{"compound": "cubic PbOsNbLi", "space_group": "No. 216", "method": "PBEsol", "lowest q = 0 optical phonon frequency ν_opt (minus sign if imaginary) [1/cm]": 150.7, "mean clamped-ion dielectric constant": 27.75, "direction-averaged n(0)": 5.268, "signed birefringence (n_ε − n_ω)": 0.000}
{"compound": "tetragonal Ir3MnLa2Sb4", "space_group": "No. 115", "method": "r2SCAN", "avg. Bader charge (La) [e]": 1.60, "avg. Bader charge (Mn) [e]": 0.59, "avg. Bader charge (Ir) [e]": -1.29, "avg. Bader charge (Sb) [e]": 0.02}
{"compound": "orthorhombic TiBa2As2", "space_group": "No. 72", "method": "r²SCAN+rVV10", "EFG tensor eigenvalue V_zz for Ba [×10²¹ V/m²]": -4.54, "quadrupole asymmetry parameter for barium": 0.13, "magnitude of C_Q(Ba) [MHz]": 25.9, "highest-frequency Ba NQR line [MHz]": 13.0, "EFG tensor eigenvalue V_zz for Ti [×10²¹ V/m²]": -3.53, "quadrupole asymmetry parameter for titanium": 0.35}
{"compound": "monoclinic IrYO5", "space_group": "No. 15", "method": "HSE06", "computed energy band gap [eV]": 0.71}
{"compound": "cubic Sc2O3", "space_group": "Ia-3", "system": "on the r2SCAN structure", "method": "r²SCAN with independent particles and HSE06's gap, where absorption reaches 1 per μm", "computed optical energy gap [eV]": 6.26, "measured": "band gap = 6.0 eV (cubic)"}
{"compound": "monoclinic RuTlO4", "space_group": "No. 14", "method": "r²SCAN+U", "ΔH_f [eV per atom]": -0.88}
{"compound": "monoclinic NbLu2LiO6", "space_group": "No. 14", "system": "-1.6% biaxial strain in the (010) plane", "method": "r2SCAN", "remark": "doubtful", "hole effective mass (harmonic mean over directions) [m_e]": 2.868}
{"compound": "double perovskite ScCa2SbO6", "method": "r2SCAN", "K_0 [GPa]": 163}
{"compound": "rhombohedral TlNaCsSb", "space_group": "No. 160", "method": "r²SCAN+rVV10", "electron DOS effective mass [m_e]": 1.4, "electron effective density of states (Nc) at room temperature [per cm³]": 4.2e+19, "energy separation to the next conduction band [eV]": 0.70, "effective mass of a hole (m*_h) [m_e]": 0.71, "valence band DOS mass [m_e]": 2.3, "hole effective density of states (Nv) at room temperature [per cm³]": 8.5e+19}
{"compound": "TiWMn4", "space_group": "P-3m1", "method": "r2SCAN", "computed energy band gap [eV]": 0.00}
{"compound": "cubic Zn3V", "space_group": "No. 221", "method": "LDA", "DOS within ~0.2 eV of E_F [states/eV per atom]": 0.450, "mean Fermi speed [10⁵ m/s]": 3.878}
{"compound": "hexagonal MoMgN2", "space_group": "No. 194", "system": "(11-20)-oriented surface, 4.3 Å film", "method": "r2SCAN", "surface EA [eV]": 3.83}
{"compound": "tetragonal Mn5NiN5", "space_group": "No. 129", "method": "r²SCAN, harmonic", "highest frequency in the r²SCAN phonon dispersion [1/cm]": 636, "lowest r2SCAN vibrational frequency among modes that double the unit cell (negative for an imaginary mode) [1/cm]": 25, "first phonon band gap edge ratio from r2SCAN (upper/lower, 1 when there is no gap)": 1.02, "volumetric heat capacity at 298 K in the harmonic approximation (r2SCAN) [MJ/(m³·K)]": 3.54}
{"compound": "rhombohedral Sr2KAtO6", "space_group": "No. 148", "method": "r2SCAN", "EFG tensor eigenvalue V_zz for K [×10²¹ V/m²]": 1.78, "quadrupole asymmetry parameter for potassium": 0.00, "magnitude of C_Q(K) [MHz]": 2.60, "highest-frequency K NQR line [MHz]": 1.30, "EFG tensor eigenvalue V_zz for Sr [×10²¹ V/m²]": 7.01, "quadrupole asymmetry parameter for strontium": 0.00}
{"compound": "monoclinic YPS4", "space_group": "No. 14", "method": "r²SCAN+rVV10", "center-to-center distance between adjacent layers in the bulk [Å]": 6.93, "minimum interatomic separation between neighbouring layers [Å]": 3.59}
{"compound": "CaPu2F11", "space_group": "Ibam", "method": "r²SCAN+U", "EFG tensor eigenvalue V_zz for Ca [×10²¹ V/m²]": 1.80, "quadrupole asymmetry parameter for calcium": 0.20, "magnitude of C_Q(Ca) [MHz]": 1.78, "highest-frequency Ca NQR line [MHz]": 0.379}
{"compound": "cubic Zn2Ti4O", "space_group": "No. 227", "method": "r2SCAN", "avg. Bader charge (Ti) [e]": 1.06, "avg. Bader charge (Zn) [e]": -1.39, "avg. Bader charge (O) [e]": -1.47}
{"compound": "Sr2NiNbO6", "space_group": "I4/m", "system": "double counting: following, bands: pbesol, kelvin: 1200", "method": "PBEsol+DMFT at 1200 K", "share of the density of states projected onto magnetic ions at the poorer gap edge in dynamical mean-field theory (0 if there is no gap or a wide band sets it) [%]": 0.00}
{"compound": "hexagonal Zr4C2PS", "space_group": "No. 187", "method": "r2SCAN", "real part of the dielectric constant at a wavelength of 633 nm": 2.3, "dielectric loss factor ε″ at 633 nm wavelength": 12}
{"compound": "triclinic LiCrVP4O14", "space_group": "No. 1", "method": "r²SCAN+U", "effective electron mass in the a direction [m_e]": 1.6}
{"compound": "monoclinic ordered AgAlTe0.5Se1.5", "space_group": "No. 5", "system": "selenium vacancy defect, site 4c at 0.25 0.27 0.71, in the growth that favours it most", "method": "r²SCAN+rVV10 with HSE06 band edges", "E_form at the VBM (q = +2) [eV]": 0.86, "E_form at the VBM (q = 0) [eV]": 1.76, "E_form at the VBM (q = -1) [eV]": 3.56, "E_form at the VBM (q = -2) [eV]": 5.94}
{"compound": "cubic ZnAuMgLa", "space_group": "No. 216", "method": "r2SCAN", "3d orbital population per Zn atom (occupied states)": 10, "centroid of the occupied Zn 3d PDOS (E_F = 0) [eV]": -7.30}
{"compound": "monoclinic FePbLi4O6", "space_group": "No. 5", "method": "r²SCAN+U", "size of the spin moment per iron atom with spin-orbit interaction included [μ_B]": 3.34}
{"compound": "Ge (100) [Fd-3m] contacted by ErSb (100) [Fm-3m]", "method": "r²SCAN+rVV10 with HSE06 band edges", "remark": "this method failed a lab check: a barrier's change between two metals on one substrate; 4f levels left out", "Schottky barrier height for electrons [eV]": 0.796, "Schottky barrier height for holes [eV]": -0.125}
{"compound": "LaMg11Ni", "space_group": "C2/m", "method": "r2SCAN", "dip position in the reflection spectrum [nm]": 470, "reflectivity at the dip [%]": 68}
{"compound": "ScxY1−xN (x = 0.492)", "space_group": "No. 225", "system": "chemically disordered alloy", "method": "HSE06", "computed energy band gap [eV]": 1.04}
{"compound": "Li2MgSiO4", "space_group": "P21/c", "system": "holes", "method": "r²SCAN+SOC", "remark": "The holes are so heavy that they may hop rather than move in bands, which the calculation assumes", "maximum PF/τ at room temperature [×10¹⁰ W/(m K² s)]": 12, "maximum PF/τ at 600 K [×10¹⁰ W/(m K² s)]": 14, "maximum PF/τ at 900 K [×10¹⁰ W/(m K² s)]": 13}
{"compound": "hexagonal Cu2Pd6Ge", "space_group": "No. 189", "system": "(10-10)-oriented surface, 12.5 Å film", "method": "WC", "remark": "doubtful: it includes the strain energy of another functional's geometry", "surface energy [J/m²]": 1.75}
{"compound": "tetragonal Cu2MgSr2", "space_group": "No. 127", "method": "r2SCAN", "dip position in the reflection spectrum [nm]": 410, "reflectivity at the dip [%]": 48}
{"compound": "Na2Se3", "space_group": "Pnma", "system": "Na vacancy, in the growth that favours it most", "method": "r²SCAN with HSE06 band edges", "remark": "further charges may be stable", "E_form at the VBM (q = 0) [eV]": 0.65, "E_form at the VBM (q = -1) [eV]": 1.06}
{"compound": "chalcopyrite GaAgSe2", "space_group": "No. 122", "system": "gallium self-interstitial", "method": "r²SCAN with HSE06 band edges", "remark": "further charges may be stable", "donor level (1+/0) above E_v [eV]": 1.39, "donor level (1+/0) below E_c [eV]": 0.01}
{"compound": "tetragonal HfCrN2", "space_group": "No. 141", "method": "r2SCAN", "avg. Bader charge (Cr) [e]": 1.42, "avg. Bader charge (Hf) [e]": 2.24, "avg. Bader charge (N) [e]": -1.83}